We ran PET-MAD-S 1.6 (machine-learned potential) on KCoNiIn₉ (#187) and found that its volume of the conventional unit cell is 281.7 Å³ and its number of atoms in the cell is 12. We ran r²SCAN on Y6Ru4ZnCd (P4/mmm) and found that its volume of the unit cell is 508.7 Å³ and its number of formula units Z is 2. When CaNi₂PtO₆ (#5) is calculated with r²SCAN, the cell volume (20 atoms) is 247.8 Å³. We ran r²SCAN on Mg₃Zn₄Al₂ (#12) and found that its cell volume V (18 atoms) is 311.6 Å³.